## FeHfO6Sr2 (space group C2/m)
r2SCAN+U results
net moment per formula unit: 0.00 μB

## GePb2S4 (space group P2_1)
r2SCAN+rVV10 results
net moment per formula unit: 0.00 μB

## CoFeMnPt (space group F-43m)
r²SCAN results
net moment per formula unit: 9.67 μB

## MnO8Rb2V2 (space group P4bm)
PBE+U results
remark: another spin order may be lower
net moment per formula unit: 3.00 μB